Simulation summary

Within r²SCAN-L, Sb replacing S (Sb_{S}) in monoclinic SO3 (P2_1/c) (12.5% Sb doping) is found to have a cell spin magnetic moment of 1 μB and a largest on-site spin moment of 0.657 μB.
Within r²SCAN+U, monoclinic Fe6O7F5 (C2) is found to have a Fe phonon band center of 258 cm-1, an O phonon band center of 443 cm-1 and a F phonon band center of 293 cm-1.
monoclinic ZrGa2F6 (C2/m) was studied in r²SCAN+rVV10, where its energy above hull (E_hull) equals 177 meV per atom, its E_coh per atom equals 4.90 eV atom⁻¹ and its theoretical density equals 3.71 g/cc.
monoclinic RbLi2O3H3 (P2_1/m) was studied in r²SCAN shifted to the HSE06 gap, where its static index of refraction (electronic only) equals 1.55, its electronic contribution to the dielectric constant equals 2.39, its real refractive index (589 nm) equals 1.56, its birefringence Δn at long wavelengths equals 0.030, its double refraction for 589 nm light equals 0.031 and its Abbe number equals 64.